Computed values

With r2SCAN+rVV10, we obtain for sodium tantalate (NaTaO3) in Imma a unit cell volume (20 atoms) of 233.6 Å³.
With r2SCAN+rVV10, we obtain for YZn3GaBi4 in P1 a unit cell volume (72 atoms) of 1860 Å³.
With DFT (PBEsol), we obtain for Al3B2As5 in I-4m2 a unit cell volume (20 atoms) of 376.4 Å³.
With DFT (PBEsol), we obtain for Ba2LaAg6 in P6/mmm a volume of the conventional unit cell of 237.3 Å³, a number of formula units Z of 1 and a volume per atom of 26.36 Å³.
With DFT (r2SCAN), we obtain for Sc5Ru4Pb in P4/mmm a cell volume (Z = 1) of 178.5 Å³.
Calculations on rocksalt cadmium oxide with hybrid DFT (HSE06) yield a unit cell volume (8 atoms) of 104.2 Å³.
With DFT (PBEsol), we obtain for SrGaP in P3m1 a unit cell volume of 71.01 Å³, a number of formula units Z of 1 and a volume per atom of 23.67 Å³.
With r2SCAN+U+rVV10, we obtain for Ni4ScSb3O12 in P1 a conventional cell volume of 217.4 Å³, a number of atoms in the cell of 20 and a volume per atom of 10.87 Å³.
With WC, we obtain for sudburyite (palladium antimonide) a unit cell volume of 81.13 Å³ and a number of atoms in the cell of 4.
Calculations on Na2Mn3Cl8 in R-3m with DFT (PBE) yield a unit cell volume (hexagonal axes, Z = 3) of 964.1 Å³.
Calculations on Pb2SnS3 in Pmmn with DFT (PBEsol) yield a cell volume V of 300.7 Å³ and a number of formula units Z of 2.
With DFT (r2SCAN), we obtain for CrB in Cmcm a unit-cell volume (8 atoms) of 66.16 Å³ and a volume per atom of 8.270 Å³.
Calculations on SrPt2In2 in I4/mmm with MS-B86bl yield a unit cell volume (10 atoms) of 232.0 Å³.
With r2SCAN+rVV10, we obtain for NiBBi in C2/m a cell volume of 402.7 Å³, a number of formula units Z of 8 and a volume per atom of 16.78 Å³.
With PET-OMAD-S (machine-learned potential), we obtain for CaAu2GaAl in I-4m2 a unit cell volume of 199.6 Å³ and a number of atoms in the cell of 10.
Calculations on CoTcO4Br in P-1 with r2SCAN+U+rVV10 yield a volume of the conventional unit cell of 228.6 Å³, a number of atoms in the cell of 14 and a volume per atom of 16.33 Å³.
With rVV10, we obtain for silicon diselenide (SiSe2) in P-3m1 a cell volume V (Z = 1) of 66.94 Å³ and a volume per atom of 22.31 Å³.
With vdW-DF2, we obtain for NaGaSbH in P3m1 a unit-cell volume of 97.13 Å³, a number of formula units Z of 1 and a volume per atom of 24.28 Å³.
With PET-OMAD-S+D3(BJ) (machine-learned potential), we obtain for ZnCdC2O6 in R-3 a unit-cell volume (hexagonal axes, 30 atoms) of 305.7 Å³.
With DFT (r2SCAN), we obtain for Zr6AlO in R-3 a unit-cell volume (hexagonal axes, Z = 3) of 475.9 Å³ and a volume per atom of 19.83 Å³.
With optB88-vdW, we obtain for Mg2OsH6 in Fm-3m a volume of the unit cell (Z = 4) of 297.5 Å³.
With DFT (r2SCAN), we obtain for MgHgZn2Se4 in I-42m a conventional cell volume of 401.9 Å³ and a number of formula units Z of 2.
Calculations on lanthanum vanadate (LaVO4) in I4_1/a with DFT (r2SCAN) yield a volume of the conventional unit cell (Z = 4) of 323.0 Å³.
Calculations on NbCo2Ir in Cmcm with DFT (r2SCAN) yield a unit cell volume (Z = 4) of 211.2 Å³.